Computed values

Calculations on CuBa4 in Fdd2 with DFT-PBEsol yield a conventional cell volume of 2008 Å³ and a number of formula units Z of 8.
Calculations on haydeeite (Cu3MgO6H6Cl2) with r²SCAN0 yield a conventional cell volume (18 atoms) of 193.3 Å³.